Simulation summary

Within r2SCAN+U, MnNpO<sub>4</sub>(OH)<sub>2</sub> (space group #2) is found to have a magnitude of the Mn spin magnetic moment with spin-orbit coupling of 3.28 Bohr magnetons, a magnitude of the Np spin magnetic moment with spin-orbit coupling of 0.24 Bohr magnetons and a spin contribution to the total magnetic moment with SOC of 3.99 μB per formula unit.

Within DFT-HSE06, the (11-2) surface of MnVF5 (space group C2/c) (ending in 2 F over F, from the bulk band edges) is found to have a surface ionization potential of 7.37 eV.

Within r2SCAN+U+rVV10, AgMn<sub>5</sub>Cl<sub>12</sub> (space group #12) is found to have a volume per atom of 22.9 Å3/atom.

Within DFT-r2SCAN, BaCuZnGa (space group R3m) is found to have a Ga-site V<sub>zz</sub> of 2.83 ×10²¹ V/m², an EFG asymmetry parameter η at the Ga site of 0.00, a magnitude of the Ga quadrupole coupling constant of 11.7 MHz and a highest zero-field quadrupole resonance frequency of the Ga nuclei of 5.85 MHz.

CrZr4O8 (space group P21212) (double counting: following, bands: pbesol, kelvin: 600) was studied in PBEsol+DMFT at 600 K, paramagnetic, where its PM-state E<sub>gap</sub> (DMFT) equals 0.0 eV, its DMFT long-time local moment along one axis in the paramagnetic state, maximum over sites equals 3.74 Bohr magnetons and its largest instantaneous local magnetic moment along one axis from DMFT equals 3.94 Bohr magnetons.

Substitutional F on the Se site in BaHgSe<sub>2</sub> (space group #26) (2b position, fractional coordinates 0.5, 0.02, 0.28, optimal growth conditions for forming the defect) was studied in r2SCAN+rVV10 with HSE06 band edges, where its energy of defect formation with the Fermi level at the gap centre equals 1.06 eV.

Within r2SCAN+rVV10, CsNaHgSe<sub>2</sub> (space group #67) is found to have a single-crystal elastic constant C44 of 10.5 GPa, a single-crystal elastic constant C55 of 11.0 GPa and a single-crystal elastic constant C66 of 7.2 GPa.

RbZnIn2Br5 (space group I4/mcm) was studied in r2SCAN+rVV10, where its In 5p orbital occupancy per atom equals 0.9, its Br 4p orbital occupancy per atom equals 5.5 and its normalized first moment of the occupied Br 4p projected density of states about the VBM equals -2.59 eV.